1. Ag$_2$F(01$\bar{1}$1)/WB(112): r2SCAN+rVV10 ideal work of separation (W$_{sep}$) 1.84 J/m², shortest distance across the interface 2.09 Å, contact potential difference V$_{CPD}$ -0.126 eV
2. Ti$_6$InSb (titanium indium antimonide) (space group Pm$\bar{3}$): r2SCAN D(E$_F$) with spin-orbit interaction 0.67 per eV per atom
3. intermetallic Ti$_3$Ru$_4$Zn (space group R$\bar{3}$m): PBEsol (remark: without LO-TO splitting) ω$_{max}$(Γ) 288 1/cm
4. Tl2HgZnCl6 (space group C2/m): HSE06 computed VBM–CBM gap 2.87 eV
5. Rb2WCl6 (space group C2/m), (001) surface, ending in RbCl3 over W: r2SCAN+U+rVV10 site-projected magnetic moment of the outermost W atoms 1.25 μ_B
6. Li₃MnH₇ (space group Cm): r2SCAN density of states effective mass for electrons 2.8 m₀, electron effective density of states (Nc) at 300 K 1.2e+20 cm⁻³, energy of the next same-spin conduction band above the lowest conduction band 1.21 eV, effective mass (holes) 40 m₀, m$_h$* (DOS) 19 m₀, VB effective density of states at 300 K 2.1e+21 cm⁻³
7. fcc Co(110)/ZnFe$_2$O$_4$(110): r2SCAN+rVV10 (remark: this method failed a lab check: work of separation) ideal work of separation (W$_{sep}$) 2.28 J/m²
8. MgHf$_4$GaC$_2$ (magnesium hafnium gallium carbide) (space group P$\bar{6}$m2): r2SCAN n(C 2p) per atom summed over filled states 3.3, occupied C 2p band center relative to the Fermi level -3.51 eV
9. Co$_2$Si(100)/BaNiF$_6$(10$\bar{1}$0): r2SCAN+rVV10 shortest distance across the interface 1.73 Å, interface dipole barrier -2.77 eV
10. chalcopyrite ZnSiSb$_2$, Sb$_{Zn}$, under the most favorable growth conditions for the defect: r2SCAN+rVV10 with HSE06 band edges (remark: further charges may be stable) defect formation energy of the -3 charge state for E$_F$ at the valence band edge 5.39 eV
11. LiCeZnAs2 (space group P3m1): r2SCAN shifted to the HSE06 gap computed absorption onset energy minus bandgap 0.29 eV, direct absorption onset at α = 10 μm⁻¹ 2.44 eV, absorption coefficient at 589 nm from direct transitions 1.1 per μm, ideal solar cell efficiency for a 0.5 μm thick absorber with direct absorption only 21.8 %
12. AgCu$_2$TaTe$_4$ (silver copper tantalum telluride) (space group P$\bar{4}$2m), H$_{i}$: the study of a defect in HSE06 (with r2SCAN+rVV10's lattice and size correction) HSE06 donor charge transition level below the conduction band minimum 1.42 eV, E$_A$ − E$_{VBM}$ of the defect (HSE06) 0.72 eV, distance of the deepest charge transition level from the closer band edge, calculated with HSE06 0.72 eV, HSE06 formation energy of H_i⁺ at the VBM (H$_2$ gas reference) 1.73 eV